crystal & space group & case & theory & remark & result \\
\hline
C$_{10}$H$_{6}$Cl$_{4}$GaNSe$_{2}$ & P$\bar{1}$ & - & r²SCAN+rVV10 shifted to the HSE06 gap & - & long-wavelength refractive index 2.12; high-frequency dielectric constant 4.50; refractive index at 589 nm 2.49; long-wavelength refractive-index anisotropy 0.783; optical anisotropy Δn (589 nm) 1.438; absorption threshold for vertical transitions at α = 1 μm⁻¹ 1.84 eV \\
MnTeF$_{2}$ & R$\bar{3}$m & - & r²SCAN+U+rVV10 & - & magnitude of the Mn spin magnetic moment with spin-orbit coupling 4.26 Bohr magnetons; total spin magnetic moment with spin-orbit coupling 4.91 μB per formula unit \\
wurtzite GaN & - & Al at the Ga position paired with F at an interstitial site & hybrid DFT (HSE06) & Al_Ga–F_i can rearrange into a lower defect; F_i can rearrange into a lower defect & association energy for Fermi energy at the valence band edge (positive means attraction) 0.30 eV; association energy for Fermi energy at mid-gap (positive means attraction) 0.34 eV; association energy for Fermi energy at the conduction band edge (positive means attraction) 0.34 eV; association energy for neutral pair from neutral constituents (positive means attraction) 0.34 eV \\
C$_{3}$H$_{5}$AuClN & P2$_{1}$/m & - & MS-B86bl & - & calculated min. direct gap 4.118 eV \\
NdTbCl$_{3}$ & C2/m & - & r²SCAN+rVV10 shifted to the HSE06 gap & - & refractive index at 589 nm for light polarized along b 2.53; refractive index at 589 nm for light polarized at 21° to a 1.82; 589 nm refractive index for polarization 48° off the c-axis 2.85 \\
Ta2SiH & I4/mcm & - & DFT (r2SCAN) & - & average partial charge on tantalum by Bader partitioning 0.97 e; average partial charge on silicon by Bader partitioning -1.29 e; average partial charge on hydrogen by Bader partitioning -0.66 e \\
InGaSTe$_{2}$ & Cc & -1% biaxial strain parallel to (001) & TPSSh & - & calculated E$_{gap}$ 1.98 eV \\
scheelite-type ZrGeO$_{4}$ (001) on top of orthorhombic Pb$_{3}$O$_{4}$ (100) & - & - & r²SCAN+rVV10 & - & work of separation 0.791 J/m2; closest atomic contact across the interface 2.09 Å; interfacial dipole energy 0.957 eV \\
Cu2CdSiS2Se2 & C2 & As substituting for S, 1 in 8 & DFT (r2SCAN) & - & lattice parameter a 11.98 Å; length of lattice vector b 5.595 Å; cell parameter along the c axis 5.600 Å; mean dopant-site bond length (CN = 4) 2.386 Å; volumetric strain based on volume per atom 1.045 % \\
YPd$_{4}$Au & F$\bar{4}$3m & - & DFT (r2SCAN) & metallic, and in good metals electrons carry most of the heat & B/G ratio 2.65; longitudinal sound velocity 4.44 km/s; transverse sound velocity 2.22 km/s; mean sound speed 2.50 km/s; Debye temp. 287 K; minimum phonon thermal conductivity 0.74 W m-1 K-1 \\
Cu$_{3}$AuZn$_{3}$ & P$\bar{1}$ & - & DFT (r2SCAN) & - & average partial charge on copper by Bader partitioning -0.01 e; average partial charge on gold by Bader partitioning -0.80 e; average partial charge on zinc by Bader partitioning 0.28 e \\
La2Pd4GeSb3 & P-4m2 & - & DFT (r2SCAN) & - & wavelength of the dip in R(λ) 690 nm; reflectance at the dip minimum 45 % \\
LaPd$_{2}$Au & P4/mmm & - & DFT (r2SCAN) & - & La-site V$_{zz}$ 5.27 ×10²¹ V/m²; EFG asymmetry parameter η at the La site 0.00; absolute value of the nuclear quadrupole coupling constant of lanthanum 26.2 MHz; maximum lanthanum nuclear quadrupole resonance (NQR) frequency 5.62 MHz; Pd-site V$_{zz}$ -10.4 ×10²¹ V/m²; EFG asymmetry parameter η at the Pd site 0.32 \\
Pd$_{2}$IrSe$_{2}$ & Ibam & - & DFT (r2SCAN) & - & Pd 4d contribution to N(E$_{F}$) in states per eV per Pd atom 0.32; Ir 5d contribution to N(E$_{F}$) in states per eV per Ir atom 0.44; Se 4p contribution to N(E$_{F}$) in states per eV per Se atom 0.27 \\
Ti$_{2}$Mn$_{2}$Rh$_{2}$GaAl & P$\bar{4}$m2 & - & DFT (r2SCAN) & - & antiferromagnetic-to-paramagnetic transition temperature 435 K; MFA critical temperature T$_{c}$ 567 K; paramagnetic Curie temperature θ$_{p}$ -698 K; magnon bandwidth W 100 meV; fastest spin-wave speed 41 km/s \\
TlPb$_{2}$MnCl$_{8}$ & P2/m & - & hybrid DFT (HSE06) & - & maximum absolute site-projected moment within Mn spheres 4.49 Bohr magnetons; maximum absolute site-projected moment within Tl spheres 0.28 Bohr magnetons \\
TaRhGe & Pnma & - & DFT (r2SCAN) & - & ρλ along the worst axis 78.8 ×10⁻¹⁶ Ω m² \\
HfO2 & Pca21 & La on Hf's site, in the growth that favours it most & r²SCAN with HSE06 band edges & - & defect formation energy of the +1 charge state for E$_{F}$ at the valence band edge 2.96 eV; defect formation energy of the 0 charge state for E$_{F}$ at the valence band edge 2.97 eV; defect formation energy of the -1 charge state for E$_{F}$ at the valence band edge 3.79 eV \\
CrAl$_{2}$ & P6/mmm & - & hybrid DFT (HSE06) & - & mean atomic volume 13.4 Å^3/atom \\
Si$_{2}$CGe & Cm & -1.5% biaxial strain parallel to (001) & DFT-PBEsol & - & density of states within about 0.4 eV of the Fermi energy 0.179 states/eV per atom; strain energy 4.652 meV atom⁻¹; average in-plane normal stress (+ tensile, − compressive) -2.985 GPa \\
Y$_{2}$Pt$_{2}$Zn & Immm & - & DFT (r2SCAN) & - & ε$_{1}$ at 633 nm -4.8; absorptive part ε$_{2}$ of the complex permittivity for 633 nm light 15 \\
KHgSb & P6$_{3}$/mmc & - & HSE06 with spin–orbit coupling & - & 300 K conductivity-to-relaxation-time ratio (undoped) 0.017 ×10¹⁸ per Ω m s; 600 K conductivity-to-relaxation-time ratio (undoped) 0.62 ×10¹⁸ per Ω m s; 900 K conductivity-to-relaxation-time ratio (undoped) 2.5 ×10¹⁸ per Ω m s \\
NiPt$_{4}$Al$_{5}$ & P4/mmm & - & DFT (r2SCAN) & - & mean atomic volume 13.9 Å^3/atom \\
MgLa$_{2}$Al & P4/mmm & neutral Mg-on-Al antisite defect, 32-site supercell, all Δμ = 0 relative to the elemental phases & DFT (LDA) & doubtful: it includes the strain energy of another functional's geometry & E$_{f}$ 0.25 eV \\
NbOIBr2 & C2 & - & optB88-vdW & - & mean atomic volume 26.9 Å^3/atom \\
BaTiO$_{3}$/CaZrO$_{3}$ heterojunction on SrTiO$_{3}$(001) & - & - & a dielectric-dependent hybrid with spin–orbit coupling & this method failed a lab check: barrier for electrons & conduction band offset ΔE$_{c}$ (positive if lower in BaTiO$_{3}$) 2.198 eV \\
V$_{x}$Rh$_{1-x}$O$_{2}$ (x = 0.75) & Pmma & configurationally random alloy & r²SCAN+U & The cell didn't keep the structure that is given, since the atoms of one kind of site moved 0.17 Å together, so its values are those of a distorted form & mixing enthalpy ΔH$_{mix}$ 2.7 meV atom⁻¹; mixing enthalpy interaction parameter 0.043 eV per shared site; total spin moment per atom 0.25 μB per atom; theoretical density 5.30 g/cc; unit-cell volume increase over the Vegard value 0.2 % \\
Mn2VO5 & C2/c & - & r²SCAN+U & - & enthalpy of formation -2.20 eV per atom \\
SeS & C2 & - & r²SCAN and r²SCAN+rVV10 & - & n (E ∥ b) 2.273; refractive index for light polarized at θ = 88° from z and φ = 180° from x 2.473; refractive index for light polarized at θ = 2° from z and φ = 0° from x 2.941 \\
YMg2Zn4 & Immm & - & DFT (r2SCAN) & - & interband contribution to ε$_{2}$ at 0.5 eV 76; interband contribution to ε$_{2}$ at 0.75 eV 70; interband contribution to ε$_{2}$ at 1 eV 45; interband contribution to ε$_{2}$ at 1.25 eV 37; interband contribution to ε$_{2}$ at 1.5 eV 29; interband contribution to ε$_{2}$ at 2 eV 17 \\
BaPt$_{2}$Si & P6$_{3}$/mmc & - & DFT-PBEsol & without LO-TO splitting & top zone-centre optical mode 304 cm^-1 \\
GeTe & Pnma & neutral Ge-site vacancy, in the germanium-rich limit & r²SCAN+rVV10 & - & formation energy before relaxation 0.72 eV; Δμ$_{tot}$ 0.0 Bohr magnetons \\